r2SCAN meta-GGA predicts that Fe10CoPd [P-1] (remark: another spin order may be lower) has a total spin moment of 29.63 μB per formula unit.
r2SCAN meta-GGA predicts that Ce$_6$PuCoSn$_2$ [No. 225] has a total magnetic moment of 0.00 μB per formula unit.
r²SCAN+U+rVV10 predicts that VF4 [Cmmm] has a net moment per formula unit of 1.0 μB.
r2SCAN meta-GGA gives fluorite-type samarium dihydride (remark: 4f moments left out) a total spin moment of 0.00 μB/formula unit.
HSEsol gives Cr$_5$Ge$_3$ [No. 140] (remark: in its own antiferromagnetic order) a net magnetic moment of 0.00 μB/formula unit.
HSE06 hybrid DFT predicts that MgBe2S3 [R3m] has a magnetic moment of 0.00 μB per formula unit.
SCAN predicts that CeB$_4$ (cerium tetraboride) [No. 127] (remark: in its own antiferromagnetic order) has a magnetic moment per formula unit of 0.00 μB.
r2SCAN meta-GGA predicts that GePN$_3$ [No. 4] has a magnetic moment of 0.00 μB per formula unit.